First-principles data

3R-LaCuO₂ (temperature: 300) was studied in r2SCAN+U, where its r2SCAN+U Boltzmann-transport lattice thermal conductivity κl along the highest-κ direction at room temperature equals 22.32 W/m-K, its r2SCAN+U BTE mean phonon thermal conductivity at room temperature neglecting phonon-isotope scattering equals 16.56 W/m-K, its Γ_4ph/Γ_total of heat-carrying phonons at room temperature (r2SCAN+U, BTE) equals 14.1 %, its phonon mean free path at 50% cumulative lattice thermal conductivity at room temperature (BTE, r2SCAN+U) equals 194.1 nm, its r2SCAN+U phonon thermal conductivity in the a direction at room temperature from Boltzmann transport theory equals 13.58 W/m-K and its b-axis lattice thermal conductivity κl at room temperature from Boltzmann transport theory at the r²SCAN+U level equals 13.58 W/m-K.